First-principles data

When Ni3Pt5Si4 in I-42m (I-42m order with 42% unlike pairs) is calculated with PBEsol+DMFT, the electronic heat capacity coefficient γ is 13.28 mJ/(mol K²).

When orthorhombic Co₂Pt₂Ni in No. 44 (-2.25% equibiaxial strain in (001)) is calculated with PBEsol+DMFT, the electronic heat capacity coefficient γ is 76.10 mJ/(mol K²).